Simulation summary

CoSi2/Si(001) Schottky contact, with C segregation by r2SCAN with HSE06 band edges (remark: this method failed its lab check) -> electron barrier height 0.62 eV, hole barrier height 0.50 eV
Ag2Au2Ge in C2/m by r2SCAN -> interband part of Im ε(ω) at a photon energy of 0.5 eV 94, interband part of Im ε(ω) at a photon energy of 0.75 eV 61, interband part of Im ε(ω) at a photon energy of 1 eV 46, interband part of Im ε(ω) at a photon energy of 1.25 eV 42, interband part of Im ε(ω) at a photon energy of 1.5 eV 30, interband part of Im ε(ω) at a photon energy of 2 eV 22
rhombohedral Ag1 Ba2 Si1 in R3m by HSEsol -> D(E) averaged from about 0.2 eV below to about 0.2 eV above EF 0.437 states/eV per atom, average electron speed at the Fermi level 3.497 10⁵ m/s
BeHg5Te6 in Cm, (010) surface, 6.7 Å film by r2SCAN -> E_vac − E_CBM 3.9 eV
orthorhombic Hf3 Pd1 Rh2 in Cmmm by r2SCAN -> wavelength of the reflectance dip 460 nm, reflectance R(λ_dip) 28 %
orthorhombic Ta13 W3(001) surface in Amm2 by r2SCAN -> surface energy 2.7 J m-2
monoclinic Co3 O6 Y1 in C2/c, temperature: 300 by Boltzmann equation in PET-MAD, on a structure that the potential relaxed and DFT didn't -> mean lattice thermal conductivity κL at room temperature (BTE, machine learning potential) 25.32 W/m-K, lattice thermal conductivity along the most conductive direction at room temperature from the Boltzmann transport equation with a machine-learned potential 34.05 W/m-K, lattice thermal conductivity along the least conductive direction at room temperature (BTE, machine-learned potential) 10.41 W/m-K, ratio of maximum to minimum directional lattice thermal conductivity at room temperature from the Boltzmann transport equation with a machine learning interatomic potential 3.27, average isotopically pure lattice thermal conductivity at room temperature (BTE, machine-learning potential) 25.34 W/m-K, average fractional linewidth Γ/ω at room temperature from the phonon BTE with an ML potential 0.54 %
monoclinic Ag2 In2 Se1 Te3 in C2 by r2SCAN+SOC (remark: The undoped crystal's own electrons and holes change the coefficient by 10 μV/K or more up to 10¹⁸ per cm³ at 600 K and up to 10¹⁹ at 900 K, and the second set's often at heavier doping and lower temperature too. Those values, of which some even have their sign reversed, hang on the gap, and on giving electrons and holes the same relaxation time. r2SCAN usually makes a gap too narrow. HSE06 gives these bands a gap of 0.79 eV) -> undoped conductivity σ divided by scattering time τ at room temperature 0.00048 ×10¹⁸ per Ω m s, undoped conductivity σ divided by scattering time τ at 600 K 0.061 ×10¹⁸ per Ω m s, undoped conductivity σ divided by scattering time τ at 900 K 0.38 ×10¹⁸ per Ω m s